V4AlC3 MAX phase
functional: r2SCAN meta-GGA
rms atomic displacement of vanadium per Cartesian direction at 0 K: 0.035 Å
rms atomic displacement of aluminum per Cartesian direction at 0 K: 0.050 Å
rms atomic displacement of carbon per Cartesian direction at 0 K: 0.049 Å

Ba2Ta2O7 (space group Cmcm)
functional: r2SCAN meta-GGA
rms atomic displacement of barium per Cartesian direction at 0 K: 0.037 Å
rms atomic displacement of tantalum per Cartesian direction at 0 K: 0.027 Å
rms atomic displacement of oxygen per Cartesian direction at 0 K: 0.057 Å

infinite-layer LaNiO2
functional: r2SCAN+U
rms atomic displacement of lanthanum per Cartesian direction at 0 K: 0.035 Å
rms atomic displacement of nickel per Cartesian direction at 0 K: 0.042 Å
rms atomic displacement of oxygen per Cartesian direction at 0 K: 0.061 Å

PrB2O4Cl (space group P-1)
functional: r2SCAN meta-GGA
rms atomic displacement of praseodymium per Cartesian direction at 0 K: 0.034 Å
rms atomic displacement of boron per Cartesian direction at 0 K: 0.053 Å
rms atomic displacement of oxygen per Cartesian direction at 0 K: 0.058 Å
rms atomic displacement of chlorine per Cartesian direction at 0 K: 0.059 Å

U2SiO8·2H2O (space group Fddd)
functional: r2SCAN meta-GGA
rms atomic displacement of uranium per Cartesian direction at 0 K: 0.030 Å
rms atomic displacement of hydrogen per Cartesian direction at 0 K: 0.162 Å
rms atomic displacement of silicon per Cartesian direction at 0 K: 0.041 Å
rms atomic displacement of oxygen per Cartesian direction at 0 K: 0.066 Å

strontium chlorapatite (Sr5(PO4)3Cl)
functional: r2SCAN meta-GGA
rms atomic displacement of strontium per Cartesian direction at 0 K: 0.041 Å
rms atomic displacement of phosphorus per Cartesian direction at 0 K: 0.041 Å
rms atomic displacement of oxygen per Cartesian direction at 0 K: 0.062 Å
rms atomic displacement of chlorine per Cartesian direction at 0 K: 0.057 Å

TbFe2B2 (space group I4/mmm)
functional: r2SCAN meta-GGA
rms atomic displacement of terbium per Cartesian direction at 0 K: 0.032 Å
rms atomic displacement of iron per Cartesian direction at 0 K: 0.038 Å
rms atomic displacement of boron per Cartesian direction at 0 K: 0.063 Å

V2(PO4)3 (space group P-1)
functional: r2SCAN+U
rms atomic displacement of vanadium per Cartesian direction at 0 K: 0.038 Å
rms atomic displacement of phosphorus per Cartesian direction at 0 K: 0.040 Å
rms atomic displacement of oxygen per Cartesian direction at 0 K: 0.060 Å